Calculated properties

DFT-HSE06 predicts that BaP2 (space group I4_1/amd) has a unit-cell volume (12 atoms) of 297.0 Å³.

SevenNet-l3i5 (machine-learned potential) predicts that Hf3N4 (space group C2/m) has a unit-cell volume of 185.5 Å³ and a number of formula units Z of 2.

DFT-PBEsol predicts that ZrTiSi4 (space group Amm2) has a unit-cell volume of 181.5 Å³ and a number of formula units Z of 2.

DFT-PBEsol predicts that V3Cr7W2 (space group Immm) has a unit-cell volume (Z = 2) of 296.3 Å³.

DFT-PBE gives TaNbO5 (space group Pmm2) a unit-cell volume (Z = 2) of 199.1 Å³.

DFT-r2SCAN gives Y4Ag (space group I4/mmm) a unit-cell volume of 296.9 Å³ and a number of atoms in the cell of 10.

DFT-PBE gives stannite Cu2FeSnS4 a unit-cell volume (Z = 2) of 323.2 Å³.

SevenNet-l3i5 (machine-learned potential) gives Hf2Ta3WC6 (space group P-3m1) a unit-cell volume (Z = 1) of 138.7 Å³ and a volume per atom of 11.56 Å³.

DFT-PBEsol gives SnCSi6 (space group Cm) a unit-cell volume of 296.8 Å³ and a number of formula units Z of 2.

DFT-r2SCAN predicts that InGa4Sb5 (space group I-4) has a unit-cell volume of 598.0 Å³ and a number of formula units Z of 2.

DFT-r2SCAN predicts that Th2Au2Cd (space group P4/mbm) has a unit-cell volume of 255.5 Å³ and a number of formula units Z of 2.

SevenNet-l3i5 (machine-learned potential) gives LuZrPt4 (space group C2/m) a unit-cell volume of 218.7 Å³ and a number of formula units Z of 2.

DFT-HSE06 predicts that CdZnS2 (space group P-4m2) has a unit-cell volume of 90.32 Å³, a number of atoms in the cell of 4 and a volume per atom of 22.58 Å³.

DFT-r2SCAN predicts that V4C (space group I41/amd) has a unit-cell volume (20 atoms) of 235.8 Å³.

PET-OMAD-S (machine-learned potential) gives HfZr2TaN4 (space group P3m1) a unit-cell volume (Z = 2) of 180.4 Å³ and a volume per atom of 11.27 Å³.

DFT-PBEsol predicts that La3Y (space group Pm-3m) (remark: doubtful) has a unit-cell volume of 134.2 Å³ and a number of atoms in the cell of 4.

DFT-HSE06 gives Nb2MnIr2NiAl2 (space group P-4m2) a unit-cell volume of 112.7 Å³ and a number of atoms in the cell of 8.

DFT-r2SCAN gives Y2Si3O3N4 melilite a unit-cell volume (Z = 2) of 282.5 Å³.

vdW-DF3-opt1 predicts that cubic ZnS has a unit-cell volume (8 atoms) of 154.4 Å³.

DFT-r2SCAN gives Ca3Mg2As2S2 (space group R3m) a unit-cell volume (hexagonal axes) of 648.8 Å³ and a number of formula units Z of 3.

HSE06+D3(BJ) gives Nb2Te (space group P4/nmm) a unit-cell volume of 117.8 Å³ and a number of formula units Z of 2.

DFT (LDA) gives Mg4Se3Te (space group P3m1) a unit-cell volume (8 atoms) of 220.8 Å³.

DFT-PBEsol predicts that SnGe2Si2 (space group Imm2) has a unit-cell volume of 474.7 Å³ and a number of formula units Z of 4.

DFT-r2SCAN predicts that MgCu2-type LuAl2 has a unit-cell volume of 457.0 Å³, a number of atoms in the cell of 24 and a volume per atom of 19.04 Å³.

EAM (force field) predicts that Ti3Al5 (space group Pmmm) has a unit-cell volume of 137.9 Å³ and a number of formula units Z of 1.

DFT-PBEsol gives Cd5ZnSe3Te3 (space group P3m1) a unit-cell volume (12 atoms) of 361.6 Å³.

PET-MAD-S 1.6 (machine-learned potential) gives AgYPo2 (space group R-3m) a unit-cell volume (hexagonal axes) of 379.1 Å³ and a number of atoms in the cell of 12.

DFT-PBEsol predicts that Ga5P2As3 (space group R3m) has a unit-cell volume (hexagonal axes) of 648.9 Å³ and a number of formula units Z of 3.

AM05 gives CaPtO3 (space group Cmcm) a unit-cell volume of 226.6 Å³, a number of atoms in the cell of 20 and a volume per atom of 11.33 Å³.

PET-OMat-S (machine-learned potential) predicts that Sr6Pt2Au (space group P-31m) has a unit-cell volume (9 atoms) of 356.0 Å³.

r2SCAN+rVV10 predicts that LaGdO3 (space group P3m1) has a unit-cell volume (Z = 1) of 75.70 Å³.

r2SCAN+rVV10 gives ZrTiTe4 (space group C2/m) a unit-cell volume of 349.8 Å³ and a number of formula units Z of 2.